Crystal	Symmetry	Functional	Result
Ag4In9Sc11	Cmmm	DFT (r2SCAN)	field gradient Vzz (Ag) -1.49 ×10²¹ V/m²; field gradient's asymmetry (Ag) 0.93
F4V	P21/c	r²SCAN+U+rVV10	field gradient Vzz (V) -3.92 ×10²¹ V/m²; field gradient's asymmetry (V) 0.05; quadrupole coupling size (V) 4.93 MHz; highest NQR line (V) 1.06 MHz
BaAlSn3	I4mm	DFT (r2SCAN)	field gradient Vzz (Ba) -3.56 ×10²¹ V/m²; field gradient's asymmetry (Ba) 0.00; quadrupole coupling size (Ba) 20.3 MHz; highest NQR line (Ba) 10.2 MHz; field gradient Vzz (Al) -0.42 ×10²¹ V/m²; field gradient's asymmetry (Al) 0.00
C4H6Mn2O6	P21/c	r²SCAN+U+rVV10	field gradient Vzz (Mn) -3.30 ×10²¹ V/m²; field gradient's asymmetry (Mn) 0.41; quadrupole coupling size (Mn) 26.3 MHz; highest NQR line (Mn) 7.66 MHz
AgCeSn	P63mc	DFT (r2SCAN)	field gradient Vzz (Ag) 4.60 ×10²¹ V/m²; field gradient's asymmetry (Ag) 0.00; field gradient Vzz (Sn) 4.57 ×10²¹ V/m²; field gradient's asymmetry (Sn) 0.02
CrO6SnY	Cc	r²SCAN+U	field gradient Vzz (Sn) -9.46 ×10²¹ V/m²; field gradient's asymmetry (Sn) 0.56
Cl10CuW2	P-1	r²SCAN+U+rVV10	field gradient Vzz (Cu) -14.4 ×10²¹ V/m²; field gradient's asymmetry (Cu) 0.16; quadrupole coupling size (Cu) 76.6 MHz; highest NQR line (Cu) 38.4 MHz
Tl2Pb2OsO6	C2/m	DFT (r2SCAN)	field gradient Vzz (Tl) 13.7 ×10²¹ V/m²; field gradient's asymmetry (Tl) 0.54; field gradient Vzz (Pb) 28.8 ×10²¹ V/m²
SbSe6Sn2	C2/m	r²SCAN+rVV10	field gradient Vzz (Sn) 0.93 ×10²¹ V/m²; field gradient's asymmetry (Sn) 0.14; field gradient Vzz (Sb) -1.46 ×10²¹ V/m²; field gradient's asymmetry (Sb) 0.72; quadrupole coupling size (Sb) 19.1 MHz; highest NQR line (Sb) 5.29 MHz
KLiTe	P4/nmm	r²SCAN+rVV10	field gradient Vzz (K) 0.46 ×10²¹ V/m²; field gradient's asymmetry (K) 0.00; quadrupole coupling size (K) 0.676 MHz; highest NQR line (K) 0.338 MHz; field gradient Vzz (Li) 0.037 ×10²¹ V/m²; field gradient's asymmetry (Li) 0.00
Y2SbO2	I4/mmm	DFT (r2SCAN)	field gradient Vzz (Y) 5.32 ×10²¹ V/m²; field gradient's asymmetry (Y) 0.00; field gradient Vzz (Sb) -37.4 ×10²¹ V/m²; field gradient's asymmetry (Sb) 0.00; quadrupole coupling size (Sb) 491 MHz; highest NQR line (Sb) 147 MHz
Au4InSc2Zn	R-3m	DFT (r2SCAN)	field gradient Vzz (Sc) 0.39 ×10²¹ V/m²; field gradient's asymmetry (Sc) 0.00; quadrupole coupling size (Sc) 2.07 MHz; highest NQR line (Sc) 0.444 MHz; field gradient Vzz (Zn) -1.33 ×10²¹ V/m²; field gradient's asymmetry (Zn) 0.00
BiHf	Pmmn	r²SCAN+rVV10	field gradient Vzz (Hf) 15.7 ×10²¹ V/m²; field gradient's asymmetry (Hf) 0.96; quadrupole coupling size (Hf) 1275 MHz; highest NQR line (Hf) 246 MHz; field gradient Vzz (Bi) -39.9 ×10²¹ V/m²; field gradient's asymmetry (Bi) 0.83
C12H6F6N2O	C2/c	r²SCAN+rVV10	field gradient Vzz (O) 17.5 ×10²¹ V/m²; field gradient's asymmetry (O) 0.67; quadrupole coupling size (O) 10.8 MHz; highest NQR line (O) 3.03 MHz; field gradient Vzz (N) -9.16 ×10²¹ V/m²; field gradient's asymmetry (N) 0.12
Br3Cl4HK8	R-3m	r²SCAN+rVV10	field gradient Vzz (H) 0.006 ×10²¹ V/m²; field gradient's asymmetry (H) 0.00; quadrupole coupling size (H) 0.0004 MHz; highest NQR line (H) 0.0003 MHz; field gradient Vzz (Br) -1.24 ×10²¹ V/m²; field gradient's asymmetry (Br) 0.09
Mo2Ni3O11Se	P-1	r²SCAN+U	field gradient Vzz (Se) -35.7 ×10²¹ V/m²; field gradient's asymmetry (Se) 0.25
Cl8InPb2Rb	P2/m	r²SCAN+rVV10	field gradient Vzz (Rb) 3.84 ×10²¹ V/m²; field gradient's asymmetry (Rb) 0.31; quadrupole coupling size (Rb) 12.4 MHz; highest NQR line (Rb) 6.29 MHz; field gradient Vzz (Pb) -10.8 ×10²¹ V/m²; field gradient's asymmetry (Pb) 0.99
Cs3ZnBr5	I4/mcm	r²SCAN+rVV10	field gradient Vzz (Zn) -0.33 ×10²¹ V/m²; field gradient's asymmetry (Zn) 0.00; quadrupole coupling size (Zn) 0.987 MHz; highest NQR line (Zn) 0.296 MHz
IrLa2Pt3Sb4	P-4m2	DFT (r2SCAN)	field gradient Vzz (La) -1.12 ×10²¹ V/m²; quadrupole coupling size (La) 5.57 MHz; highest NQR line (La) 1.19 MHz
As2F12Pd	P-1	r²SCAN+rVV10	field gradient Vzz (As) 2.91 ×10²¹ V/m²; field gradient's asymmetry (As) 0.24; quadrupole coupling size (As) 21.9 MHz; highest NQR line (As) 11.1 MHz
Cs2PoSe	Pnma	r²SCAN+rVV10	field gradient Vzz (Cs) 6.90 ×10²¹ V/m²; field gradient's asymmetry (Cs) 0.73; quadrupole coupling size (Cs) 0.573 MHz; highest NQR line (Cs) 0.116 MHz; field gradient Vzz (Po) 229 ×10²¹ V/m²; field gradient's asymmetry (Po) 0.01
HgLaO8Tc2	P-3m1	r²SCAN+rVV10	field gradient Vzz (La) 10.6 ×10²¹ V/m²; field gradient's asymmetry (La) 0.00; quadrupole coupling size (La) 52.8 MHz; highest NQR line (La) 11.3 MHz; field gradient's asymmetry (Tc) 0.00
Nb6S8Sn	P-3	DFT (r2SCAN)	field gradient Vzz (Sn) -44.1 ×10²¹ V/m²; field gradient's asymmetry (Sn) 0.00; field gradient Vzz (Nb) -2.01 ×10²¹ V/m²; field gradient's asymmetry (Nb) 0.84; quadrupole coupling size (Nb) 15.6 MHz; highest NQR line (Nb) 2.44 MHz
Nb14PtTa	Cmmm	DFT (r2SCAN)	field gradient Vzz (Ta) 24.7 ×10²¹ V/m²; field gradient's asymmetry (Ta) 0.25; quadrupole coupling size (Ta) 1893 MHz; highest NQR line (Ta) 403 MHz